compound  space group  theory  remark  result
monoclinic Sn$_3$WO$_6$  C2/c  HSE06 hybrid DFT  -  magnetic moment per formula unit 0.00 μB
trigonal Tl$_2$Ca$_3$(CN$_2$)$_4$  P$\bar{3}$m1  r2SCAN+rVV10  -  magnetic moment 0.00 μB per formula unit
orthorhombic YbBi$_2$  Cmcm  r2SCAN+rVV10  -  total spin moment 0.00 μB/formula unit
hexagonal TlVI$_3$  P6$_3$/mmc  r2SCAN+U+rVV10  -  magnetic moment 0.00 μB per formula unit
orthorhombic Mn$_3$Ga$_4$  Immm  DFT (PBEsol)  another spin order may be lower  net moment per formula unit 7.43 μB
triclinic BiSnCl$_5$  P$\bar{1}$  r2SCAN meta-GGA  -  total spin moment per formula unit 0.00 μB
Ba2FeTcO6  P63mc  r2SCAN meta-GGA  -  magnetic moment per formula unit 3.0 μB
rhombohedral CeTh$_3$O$_8$  R$\bar{3}$m  r2SCAN meta-GGA  -  total magnetic moment 0.00 μB per formula unit
hexagonal Fe$_3$Al$_2$Pb  P$\bar{6}$m2  DFT (PBEsol)  another spin order may be lower  net magnetic moment 5.32 μB per formula unit
tetragonal TiMnIrPd  P4$_2$/mmc  r2SCAN+rVV10  another spin order may be lower  net magnetic moment per formula unit 3.81 μB
tetragonal MnTe  P4/nmm  rev-vdW-DF2  not the ground state  magnetic moment per formula unit 1.58 μB
Ti4Co16CuNi3  P-43m  DFT (PBEsol)  another spin order may be lower  net magnetic moment per formula unit 19.59 μB